Computed values

* monoclinic HfO2 [P21/c], Al on Hf's site next to Zr on Hf's site: HSE06 net spin moment (charge 0) 1 μB, net spin moment (charge -1) 0 μB